When the Y₅Pt₂ (1 1 1) surface [C2/c, #15] is calculated with r2SCAN meta-GGA, the WF is 2.8 eV.
When CsLiSnAs₂ [C2/m, #12] is calculated with r²SCAN+rVV10, the formation energy per atom is -0.6 eV atom⁻¹.
We ran HSE06 hybrid DFT on RbCdSb [P4/nmm] and found that its calculated Eg (direct) is 0.19 eV and its calculated Eg (with SOC) is 0.00 eV.
When Ba₈AgTa₇O₁₆N₈ [P4mm, #99] is calculated with HSE06 hybrid DFT, the calculated energy gap is 0.0 eV.
We ran r²SCAN+rVV10 on ScInS₃ [P2₁/m, #11] and found that its constant-volume specific heat (Cv, 298 K) is 0.441 J/(g K).
When MgZrZn₂ [P4/mmm, #123] is calculated with r2SCAN meta-GGA, the average net Bader charge per Mg atom is 1.53 e, the average net Bader charge per Zr atom is 1.04 e and the average net Bader charge per Zn atom is -1.29 e.
We ran mBEEF on the Sr₄CaS₅ (1 0 0) surface [I4/mmm, #139] (6.3 Å thick layer) and found that its surface EA is 2.3 eV.
We ran DFT (PBEsol) on KScTe₂ [R-3m, #166] and found that its me* is 0.59 m0.
When the W(110)–fluorite-structured SrF₂(111) interface is calculated with r²SCAN+rVV10, the interface distance d_int is 2.19 Å.
We ran r²SCAN+D3(BJ) on C₆NH₆Br₃ [P2₁/m, #11] (-2% (001) biaxial strain) and found that its maximum distance from H to its first-shell neighbors is 1.084 Å.
When Ti₄CAs₂N [P-3m1, #164] is calculated with PET-OMAD-S (machine-learned potential), the lowest ω_opt(Γ) (< 0 if imaginary) is 123.8 1/cm.
When the (111) surface of Rb2ReBr6 [Fm-3m] (12.1 Å film) is calculated with optPBE-vdW (remark: not the ground state), the surface ionization energy is 5.5 eV.
We ran r²SCAN+rVV10 on Sb₄O₅Cl₂ [P2₁/c, #14] and found that its shortest Sb–O distance is 1.91 Å and its shortest Sb–Cl distance is 2.85 Å.
We ran r2SCAN meta-GGA on Ag₇CuF₁₂ [R-3, #148] (remark: has imaginary modes; without LO-TO splitting) and found that its highest optical phonon frequency at Γ is 437 1/cm.
We ran HSE06 with spin–orbit coupling on p-type conduction in La₂SnO₂S₃ [Pnma, #62] and found that its 600 K Seebeck coefficient when doped to 1e+18 carriers per cubic centimeter is 629 μV/K, its 600 K Seebeck coefficient when doped to 1e+19 carriers per cubic centimeter is 433 μV/K, its 600 K Seebeck coefficient when doped to 1e+20 carriers per cubic centimeter is 252 μV/K and its 600 K Seebeck coefficient when doped to 1e+21 carriers per cubic centimeter is 125 μV/K.
When Rb₃AuCl₂ [Immm, #71] is calculated with r2SCAN meta-GGA, the lowest ω_opt(Γ) (< 0 if imaginary) is 39.28 1/cm.
When Ti₄NbNi₅Sn₅ [R3m, #160] is calculated with r2SCAN meta-GGA, the interband ε2 at 0.5 eV is 3.4, the interband ε2 at 0.75 eV is 2.1, the interband ε2 at 1 eV is 0.99, the interband ε2 at 1.25 eV is 3.7, the interband ε2 at 1.5 eV is 16 and the interband ε2 at 2 eV is 29.
We ran r²SCAN with spin–orbit coupling on delafossite CuCoO2 [R-3m] and found that its valence-band spin splitting Δv is 0.00 meV, its spin-splitting coefficient αVB is 0.00 eV Å, its energy separation of the spin-split conduction bands is 0.00 meV and its conduction band spin splitting parameter αc is 0.00 eV Å.
We ran r2SCAN meta-GGA on Sc₂InS [R3m, #160] and found that its mean interband ε″ (800–2500 nm) is 25.
We ran r2SCAN meta-GGA on Li₂PaO₃ [Cmmm, #65] and found that its net spin moment is 0.0 μ_B/atom.
We ran r2SCAN meta-GGA on SrMgPtGa₂ [Imm2, #44] and found that its electronic DOS at the Fermi energy is 0.54 per eV per atom.
We ran r²SCAN shifted to the HSE06 gap with spin–orbit coupling on RbPaO₃ [Pm-3m, #221] and found that its threshold energy for direct absorption of 10 per micrometer is 5.55 eV, its coefficient of direct absorption for 589 nm light is 0.00 per μm and its photovoltaic efficiency limit of a 0.5 μm film from direct optical transitions is 0.0 %.
We ran r²SCAN+U+rVV10 on CsCrSnCl₆ [P312, #149] and found that its paramagnetic Curie temperature θp is -11 K.
We ran r²SCAN+rVV10 on Y₂MgP [R-3m, #166] and found that its main component Vzz of the EFG tensor at P is 1.05 ×10²¹ V/m² and its P quadrupolar asymmetry parameter ηQ is 0.00.